DFT results

When Cd on Ga's site next to Si on Ga's site in wurtzite GaN in P63mc is calculated with DFT (r2SCAN), the binding energy (positive if they attract) (Cd_Ga(0) + Si_Ga(+1) → Cd_Ga–Si_Ga(+1)) is 0.26 eV and the binding energy (positive if they attract) (Cd_Ga(-1) + Si_Ga(+1) → Cd_Ga–Si_Ga(0)) is 0.62 eV.
When substitutional germanium next to a single vacancy in diamond cubic elemental silicon in Fd-3m, #227 is calculated with hybrid DFT (HSE06), the binding energy (positive if they attract) (Fermi level at the valence band's top) is 0.25 eV, the binding energy (positive if they attract) (Fermi level at mid-gap) is 0.22 eV and the binding energy (positive if they attract) (between neutral defects) is 0.22 eV.
We ran DFT (r2SCAN) on a lanthanum-for-hafnium substitution next to a strontium-for-hafnium substitution in ordered Hf0.5Zr0.5O2 in Pc, #7 (compositionally ordered alloy) (remark: the host may rearrange around La_Hf–Sr_Hf(+1); the host may rearrange around Sr_Hf(+1)) and found that its binding energy (positive if they attract) (La_Hf(0) + Sr_Hf(+1) → La_Hf–Sr_Hf(+1)) is 0.17 eV.
We ran hybrid DFT (HSE06) on a phosphorus-for-sulfur substitution next to a titanium-for-molybdenum substitution in molybdenite (moly disulfide) in P63/mmc, #194 and found that its binding energy (positive if they attract) (Fermi level at the valence band's top) is -0.25 eV, its binding energy (positive if they attract) (Fermi level at mid-gap) is -0.81 eV and its binding energy (positive if they attract) (between neutral defects) is -0.25 eV.
When a chlorine-for-carbon substitution next to a magnesium-for-silicon substitution in 4H-carborundum in P63mc, #186 is calculated with DFT (r2SCAN), the binding energy (positive if they attract) (Cl_C(+3) + Mg_Si(-2) → Cl_C–Mg_Si(+1)) is 3.77 eV, the binding energy (positive if they attract) (Cl_C(+2) + Mg_Si(-2) → Cl_C–Mg_Si(0)) is 3.11 eV and the binding energy (positive if they attract) (Cl_C(+1) + Mg_Si(-2) → Cl_C–Mg_Si(-1)) is 2.48 eV.
We ran DFT (r2SCAN) on O on N's site next to O on N's site in β-Si3N4 in P63/m and found that its binding energy (positive if they attract) (O_N(+1) + O_N(+1) → O_N–O_N(+2)) is -0.54 eV.
When a titanium-for-hafnium substitution next to a vacant oxygen site in orthorhombic HfO2 (hafnium(IV) oxide) in Pca21, #29 is calculated with hybrid DFT (HSE06), the binding energy (positive if they attract) (Fermi level at mid-gap) is 0.68 eV and the binding energy (positive if they attract) (between neutral defects) is 0.69 eV.
When Mg on Zr's site next to Sc on Zr's site in monoclinic ZrO2 in P21/c is calculated with hybrid DFT (HSE06) (remark: the host may rearrange around Mg_Zr–Sc_Zr(0); the host may rearrange around Mg_Zr(+2); the host may rearrange around Sc_Zr(+1)), the binding energy (positive if they attract) (Fermi level at the host's own trapped hole's level) is 0.16 eV.
We ran PBE0 on C on O's site next to Li on Ga's site in beta-Ga2O3 in C2/m (remark: C_O–Li_Ga(+4) has rearranged away from the named sites) and found that its binding energy (positive if they attract) (C_O(+4) + Li_Ga(0) → C_O–Li_Ga(+4)) is 7.11 eV.
When a vacant oxygen site next to a vacant oxygen site in α-beryllium monoxide is calculated with PBE0 (remark: v_O–v_O(-4) may not be converged), the binding energy (positive if they attract) (v_O(-2) + v_O(-2) → v_O–v_O(-4)) is 0.65 eV.
When substitutional nitrogen next to substitutional phosphorus in diamond (carbon) is calculated with DFT (r2SCAN), the binding energy (positive if they attract) (N_C(+1) + P_C(+1) → N_C–P_C(+2)) is -0.71 eV, the binding energy (positive if they attract) (N_C(0) + P_C(+1) → N_C–P_C(+1)) is 0.64 eV and the binding energy (positive if they attract) (N_C(-1) + P_C(+1) → N_C–P_C(0)) is 2.13 eV.
We ran hybrid DFT (HSE06) on a lanthanum-for-aluminum substitution next to a zinc-for-aluminum substitution in alpha-aluminum(III) oxide in R-3c, #167 and found that its binding energy (positive if they attract) (Fermi level at mid-gap) is 0.11 eV, its binding energy (positive if they attract) (Fermi level at the conduction band's bottom) is 0.11 eV and its binding energy (positive if they attract) (between neutral defects) is 0.75 eV.